Simulation summary

Within r2SCAN meta-GGA, Hf6GaBi2 (space group P-62m) is found to have a resistivity ρa at room temperature of 130 μΩ cm and a c-axis resistivity at room temperature of 27 μΩ cm.

rhombohedral GeSbTe₃ (space group R3m, No. 160) was studied in PBEsol + SOC, where its resistivity ρa at room temperature equals 30 μΩ cm and its c-axis resistivity at room temperature equals 39 μΩ cm.